First-principles data

| Compound | Symmetry | System | Functional | Remark | Result |
|---|---|---|---|---|---|
| germanium(II) oxide | Pbcm, no. 57 | - | r2SCAN+rVV10 | - | Vzz(Ge) -19.8 ×10²¹ V/m²; Ge quadrupolar asymmetry parameter ηQ 0.67; Ge quadrupolar coupling magnitude 93.9 MHz; maximum germanium nuclear quadrupole resonance (NQR) frequency 15.1 MHz; Vzz(O) 5.81 ×10²¹ V/m²; O quadrupolar asymmetry parameter ηQ 0.28 |
| WIr/ZnO(10-10) metal-semiconductor junction | - | - | r2SCAN with HSE06 band edges | this method failed its lab check | n-type Schottky barrier height 0.04 eV; p-type Schottky barrier height 2.46 eV |
| C6H4CuN5 | P-1, no. 2 | mobile holes (h⁺) | HSE06+SOC | The holes are so heavy that they may hop rather than move in bands, which the calculation assumes | thermopower S with 1e+18 carriers/cm³ at 600 K 779 uV/K; thermopower S with 1e+19 carriers/cm³ at 600 K 581 uV/K; thermopower S with 1e+20 carriers/cm³ at 600 K 383 uV/K; thermopower S with 1e+21 carriers/cm³ at 600 K 186 uV/K |
| Zr2ZnAl | P4/mmm | - | PBEsol | - | Debye temperature from elastic constants 342.9 K |
| filled β-manganese Mo3Co2N (211) surface | - | outermost layer Mo, subsurface 2 Mo | r2SCAN | - | directionally averaged tensile surface stress 1.4 N/m |
| ordered ScIn0.8Al0.2 | P4/mmm, no. 123 | - | r2SCAN | - | K0 74 GPa |
| BiGaF6 | R-3, no. 148 | +0.5% equibiaxial strain in (11-20) | PBE0+SOC | - | min. optical phonon freq. at Γ (imag. as negative) 72.14 cm^-1 |
| La2Rh3Bi2 | I2_13, no. 199 | - | r2SCAN | - | Vzz(Bi) -44.7 ×10²¹ V/m²; Bi quadrupolar asymmetry parameter ηQ 0.00; Bi quadrupolar coupling magnitude 456 MHz; maximum bismuth nuclear quadrupole resonance (NQR) frequency 76.0 MHz |